Task: estimate the r2SCAN+U result for the Ba 3d5/2 core level of 2H-BaNiO3 (space group P63/mmc).
Answer: binding energy from the valence band top 776.74 eV

Q: What does r2SCAN + SOC give for holes in Li₄O₃H₃Cl (space group P2₁/m, No. 11) (remark: The holes are so heavy that they may hop rather than move in bands, which the calculation assumes)?
A: The highest power factor over relaxation time (300 K) is 6.9 ×10¹⁰ W/(m K² s), the highest power factor over relaxation time (600 K) is 9.6 ×10¹⁰ W/(m K² s) and the highest power factor over relaxation time (900 K) is 9.9 ×10¹⁰ W/(m K² s).

Q: What does HISS give for Pt₃HfS₃Se₅ (space group Pm, No. 6)?
A: The calculated smallest direct gap is 1.423 eV.

Q: What does r2SCAN give for In₆Au₁₂Ca (space group R3̄, No. 148)?
A: The volume is 20 Å³ per atom.

Task: estimate the r2SCAN result for Bi2CuPdO6 (space group P21/c).
Answer: hole mass (along b) 1.6 m_e, hole mass (at 9° from the normal to the bc plane) 4.6 m_e and hole mass (at 9° from c) 7.8 m_e

Task: estimate the r2SCAN result for HgPd₆Te₂ (space group I4̄m2, No. 119).
Answer: logarithmic mean energy of the phonons that couple in r2SCAN 5.6 meV, London penetration depth without defects in r2SCAN 65 nm, coherence length without defects in r2SCAN 345 nm, spread of the superconducting gap over the Fermi surface in r2SCAN 70 % and product of λ and the phonons' mean square energy in r2SCAN 56 meV²

Task: estimate the r2SCAN+rVV10 result for Au(111) on MoC(10−11) (tungsten carbide structure).
Answer: work of separation 2.96 J/m², work of adhesion (at most twice the metal's surface energy) 2.45 J/m², contact angle 0 degrees and spacing 2.22 Å

Task: estimate the r2SCAN result for CaAg2O4 (space group I41/a).
Answer: magnetic moment 0.0 μB per atom

Measurements on BaF2 (Fm-3m) find a band gap of 10.6 eV.
Q: What does HSE06 give for cubic BaF₂ (space group Fm3̄m, No. 225)?
A: The calculated band gap is 8.8 eV.

Task: estimate the LDA result for MnRbCl₃ (space group P4/mbm, No. 127) (parallel spins).
Answer: volume 24 Å³ per atom

Task: estimate the r2SCAN+rVV10 result for zinc-blende ZnTe(110) with a monoclinic MoO₂(101̄) overlayer.
Answer: shortest distance across 1.93 Å and interface dipole -0.143 eV

Task: estimate the r2SCAN result for Mg6Si2N (space group Fm-3m).
Answer: absorption of a small sphere in water (400 to 700 nm) 8.5 μm²/μm³ and absorption of a small sphere in water (700 to 1350 nm) 4.7 μm²/μm³

Task: estimate the r2SCAN+rVV10 result for Nb₃TeI₇ (space group P6₃mc, No. 186).
Answer: hole mass (in the ab plane) 10 m_e and hole mass (along c) 5.8 m_e

Task: estimate the r2SCAN+U result for LiNi2O4 (space group P4332).
Answer: formation energy -1.2 eV per atom

Q: What does r2SCAN+rVV10 shifted to the HSE06 gap give for CsPuGeSe3 (space group P21/m)?
A: The refractive index at 589 nm (at 17° from c) is 2.50, the refractive index at 589 nm (at 38° from a) is 2.86 and the refractive index at 589 nm (along b) is 3.23.

Task: estimate the HSE06 result for the (001) surface of SnIn₂ZnSb₄ (space group I4̄2m, No. 121) (a half-occupied layer of Sb termination above ZnSn, from the bulk band edges).
Answer: surface electron affinity 4.5 eV